Simulation summary

B4 Hg1 Nb1 Ti2 [P6̄m2, #187]
functional: PBEsol
cell volume: 89.52 Å³
number of formula units Z: 1

rock-salt rubidium bromide
functional: PBEsol
volume of the conventional unit cell: 321.2 Å³
number of atoms in the cell: 8
volume per atom: 40.15 Å³

LiMnNiSn [F-43m]
functional: PBE
conventional cell volume (Z = 4): 239.2 Å³

elpasolite cesium lanthanum lithium bromide [Fm3̄m, #225]
functional: r2SCAN
unit-cell volume (Z = 4): 1451 Å³
volume per atom: 36.27 Å³

Mo3 Nb1 V1 [Cmcm, #63]
functional: r2SCAN+D3(BJ)-ATM
cell volume (20 atoms): 307.9 Å³

Mg4 Sn1 Te5 [Immm, #71]
functional: HSE06
unit-cell volume: 548.2 Å³
number of atoms in the cell: 20
volume per atom: 27.41 Å³

CsCrO2 [Fd-3m]
functional: r2SCAN+rVV10
unit-cell volume: 614.0 Å³
number of formula units Z: 8

Fe2 O4 Y1 [P2₁/m, #11]
functional: r2SCAN+U
cell volume V (Z = 2): 176.7 Å³

Cl6 Cs2 I1 Mn1 [I4/mmm, #139]
functional: r2SCAN+U+rVV10
unit cell volume: 660.8 Å³
number of formula units Z: 2

Al1 Ga2 P3 [P3m1, #156]
functional: r2SCAN
conventional cell volume: 244.4 Å³
number of formula units Z: 2

C₃₀H₃₈N₆O₄ [P1̄, #2]
functional: r2SCAN+rVV10
unit cell volume: 664.6 Å³
number of atoms in the cell: 78

Ag3 Ni1 [Pm3̄m, #221]
functional: r2SCAN
unit cell volume (Z = 1): 62.09 Å³
volume per atom: 15.52 Å³

Cs1 Li1 S2 Zn1 [I4̄m2, #119]
functional: PBEsol+D3(BJ)
cell volume (10 atoms): 210.6 Å³

Hf1 Mg1 N2 [I4̄2d, #122]
functional: PBE
cell volume V (16 atoms): 229.6 Å³

In2 S1 Te1 [R3m, #160]
functional: r2SCAN+D3(BJ)
volume of the unit cell (hexagonal axes): 373.5 Å³
number of atoms in the cell: 12

AgMg23Mo7ReN32 [P1]
functional: r2SCANh
unit cell volume: 819.8 Å³
number of formula units Z: 1

CdHgTe2 [Pmc21]
functional: Stillinger-Weber (force field)
unit cell volume: 270.7 Å³
number of formula units Z: 2

Cd2 Cl6 Ru1 [C2/m, #12]
functional: r2SCAN+rVV10
conventional cell volume: 414.0 Å³
number of formula units Z: 2

Al2 Cu1 Ru1 [Fm3̄m, #225]
functional: optB88-vdW
unit cell volume: 218.3 Å³
number of formula units Z: 4

C11H13ClN2O [P-1]
functional: r2SCAN+rVV10
volume of the unit cell: 520.8 Å³
number of atoms in the cell: 56
volume per atom: 9.300 Å³

Nb1 O6 Sc1 Sn2 [P4/mmm, #123]
functional: PBEsol
cell volume V (Z = 1): 131.0 Å³

zinc-blende aluminium antimonide
functional: PBE+D3
unit cell volume: 237.9 Å³
number of atoms in the cell: 8

MgHf4N5 [Immm]
functional: HSE06
unit cell volume: 226.8 Å³
number of formula units Z: 2

Cu3 O19 Ta7 [P6₃/m, #176]
functional: r2SCAN+U
unit-cell volume (Z = 2): 680.3 Å³